DFT results

r²SCAN+D3(BJ) predicts that C34H20F4O2 (P-1) (at 1.5 GPa) (remark: without LO-TO splitting) has a top zone-centre optical mode of 3251 cm^-1.
r2SCAN gives Zn3MgS4 (P-43m, #215) a mean static relative permittivity εs of 8.0, a mean polar optical phonon energy of 44 meV and a ⟨ħω_ph⟩ of 28 meV.
r2SCAN gives BiIn2Pt8 (P4/mmm, #123) a Drude plasma energy ħΩ_p of 3.23 eV, a root-mean-square Fermi velocity of 3.78 ×10⁵ m/s, a λ × ρ0 of 21.4 ×10⁻¹⁶ Ω m², a plasma frequency along the direction where it is lowest of 3.08 eV, a highest plasma frequency ωp in any direction of 3.31 eV and a product of bulk resistivity and mean free path (ρ0λ) along the optimal axis of 19.8 ×10⁻¹⁶ Ω m².
dielectric-dependent PBE0 gives amorphous La0.9Ti0.1O1.55 on GaN (remark: a learned potential made the glass) a calculated gate dielectric bandgap of 5.115 eV.
r2SCAN gives the (11-21) face of RuScP (P-62m, #189) (terminated by RuP over Sc) a WF of 4.2 eV.
r²SCAN+rVV10 with HSE06 band edges gives Li on Ca's site in BaCaMgSbP (Cmc21) (in the growth that favours it most) (remark: further charges may be stable) a formation energy in the 0 charge state with the Fermi level at the valence band maximum of 1.88 eV and a formation energy in the -1 charge state with the Fermi level at the valence band maximum of 1.97 eV.
r²SCAN+rVV10 gives Bi2GaBa (C2/c, #15) an elastic stiffness C46 of 3.8 GPa.
r2SCAN predicts that NaMoO6P (P21/c, #14) has a shortest P–O bond length of 1.52 Å, a shortest Mo–O bond length of 1.70 Å and a shortest Na–O bond length of 2.34 Å.